Calculated properties

We ran r2SCAN on Ca3MnC4 in C2/m and found that its mean distance d_avg of the 2 nearest atoms from the Mn site is 1.908 Å.